Calculated properties

Compound & Space group & Theory & Remark & Spin polarisation near the Fermi level [%] & Largest spin moment on one atom [μB] & measured \\
\hline
BiFeO3 & R3c & DFT-PBEsol & not the ground state & -57.78 & 2.795 & ordered moment = 3.8 μB (for Fe, approximate) \\
PrZn5 & P6/mmm & DFT-PBEsol & - & 78.84 & 2.425 & - \\